DFT results

With r2SCAN meta-GGA, we obtain for the point defect O_F (2-fold site) in tetragonal AgBF₅ (#85) (O doping level: 2.5%) a lattice parameter a of 6.628 angstrom, a lattice parameter c of 4.012 angstrom, a doped-site bond distance d_avg, averaged over the 2 nearest neighbours of 1.917 angstrom and a per-atom volume change ΔV/V0 of -0.368 %.
With r2SCAN+rVV10, we obtain for rhombohedral InFeB₂O₆ (#148) (uniaxially strained by +2% along [112̄0]) (remark: not the ground state) a net spin moment of 0.50 μB/atom.
With r2SCAN meta-GGA, we obtain for Cr2TeSe2 (Immm) a magnetization of 0.60 T and a Fermi-level spin polarization of 100 %.
With r2SCAN meta-GGA, we obtain for monoclinic Y₄Al₂S (#12) a density of states at the Fermi level of 0.63 per eV per atom.
Calculations on triclinic Rb₂Sb₂Te₃S (#1) with r2SCAN+rVV10 yield an average Bader volume of Rb of 30.3 Å³, an average Bader volume of Sb of 31.1 Å³, an average Bader volume of Te of 49.9 Å³ and an average Bader volume of S of 35.4 Å³.
With PET-OMAD-S+D3(BJ) (machine-learned potential), we obtain for a 2D form of monoclinic Sb₂SeTe₂ (#10) (thickness 1 layer) a cleaving energy of 0.76 J m⁻².
With optB88-vdW, we obtain for Sr2GeS3 (C2/c) a harmonic mean of the directional hole effective masses of 1.332 m0.
Calculations on Rh6Ir2Zn (C2/m) with r2SCAN meta-GGA yield a ħω_p of 3.82 eV, a vF,rms of 2.54 ×10⁵ m/s, a λ × ρ0 of 9.37 ×10⁻¹⁶ Ω m², a minimum plasma frequency of 3.68 eV, a Drude plasma energy (maximum over directions) of 3.94 eV and a ρ0λ along the best axis of 9.08 ×10⁻¹⁶ Ω m².
With r2SCAN meta-GGA, we obtain for the point defect Pb_Zr in a-ZrO₂ (site average) (remark: the same calculation in HSE06 failed its lab check; a learned potential made the glass) a (0/+1) donor level above the valence band of 0.30 eV, a (-1/0) acceptor level above the valence band of 2.22 eV, a (-2/-1) double acceptor level above the valence band of 1.71 eV and a (-2/0) transition level above the valence band of 1.97 eV.
Calculations on rock-salt indium(III) arsenide with DFT-LDA yield a DOS within ~0.4 eV of EF of 0.500 states/eV per atom and a frequency of the highest optical mode at Γ in the computed cell of 178.5 cm^-1.
With HSE06 with spin–orbit coupling, we obtain for electrons in Sc2S3 (C2/m) a Seebeck coefficient (1e+18 cm⁻³ doping, 300 K) of -493 uV/K, a Seebeck coefficient (1e+19 cm⁻³ doping, 300 K) of -302 uV/K, a Seebeck coefficient (1e+20 cm⁻³ doping, 300 K) of -139 uV/K and a Seebeck coefficient (1e+21 cm⁻³ doping, 300 K) of -33 uV/K.
With r2SCAN+rVV10, we obtain for a tetragonal ZrSiS (001)/cubic ScPdSb (110) junction a shortest film–substrate distance of 2.49 angstrom and an interface dipole potential of 0.68 eV.
Calculations on hexagonal Sr₃PdSn₃Ge₂ (#189) with r2SCAN meta-GGA (remark: metallic, and in good metals electrons carry most of the heat) yield a bulk modulus divided by modulus of rigidity of 2.66, a longitudinal wave velocity of 3.60 km s⁻¹, a S-wave velocity VS of 1.80 km s⁻¹, an average sound velocity of 2.02 km s⁻¹, a θD of 203 K and a minimum phonon thermal conductivity of 0.45 W m-1 K-1.
Calculations on the (111) surface of HfOS (P213) (ending in 3 S over 3 Hf, from the bulk band edges) with r2SCAN meta-GGA yield a CBM depth below vacuum of 3.97 eV.
With r2SCAN+rVV10, we obtain for a-Ta₂₀.₆Al₁₁.₁O₆₈.₃ (remark: a learned potential made the glass) a harmonic heat capacity at 500 K of 0.420 kJ/(kg K) and a harmonic heat capacity at 600 K of 0.438 kJ/(kg K).
Calculations on rhombohedral NaLiGeTeO₆ (#146) (ε_biax = -2% in the (0001) plane) with GW (G₀W₀@r2SCAN) yield a calculated bandgap of 6.69 eV.
With r2SCAN meta-GGA, we obtain for orthorhombic HfTi₂Mn (#71) an average QTAIM charge of Hf of 0.64 e, an average QTAIM charge of Ti of 0.65 e and an average QTAIM charge of Mn of -1.94 e.
With r2SCAN+rVV10, we obtain for monoclinic Rb₆Sn₅I₆F₁₀ (#12) a mean Rb on-site force constant of 35 N/m, a mean Sn on-site force constant of 155 N/m, a mean I on-site force constant of 29 N/m and a mean F on-site force constant of 81 N/m.
With r2SCAN meta-GGA, we obtain for A15 Ti₃Ir(110) surface (top layer a half layer of Ti, then Ti and Ir) a local magnetic moment of the topmost Ti atoms of 0.06 μB.
With r2SCAN meta-GGA, we obtain for trigonal YAgAu₂Ga₂ (#164) a nearest-neighbour bond length d(Au–Ga) of 2.57 angstrom, a nearest-neighbour bond length d(Ag–Ga) of 2.92 angstrom and a nearest-neighbour bond length d(Y–Au) of 3.13 angstrom.
With r2SCAN+rVV10 with HSE06 band edges, we obtain for trigonal La₂O₃ (0001) covered by cubic PrB₆ (111), coincidence cell 2 (remark: this method failed a lab check: a barrier's change between two metals on one substrate; 4f levels left out) a barrier height ΦBn of 1.76 eV and a barrier height ΦBp of 3.51 eV.
With r2SCAN meta-GGA, we obtain for a small electron polaron in orthorhombic Nb₂O₂(SO₄)₃ (#33) a trapping energy E_trap of 0.91 eV, a level position below the CBM of 1.92 eV and a distortion energy E_dist of 1.01 eV.
With PET-OMat-S (machine-learned potential), we obtain for Zr2VGe6 (C222) an E_form of -0.39 eV atom⁻¹.
With r2SCAN meta-GGA, we obtain for orthorhombic NaCuF₄ (#36) a nearest-neighbour bond length d(Cu–F) of 1.84 angstrom and a nearest-neighbour bond length d(Na–F) of 2.28 angstrom.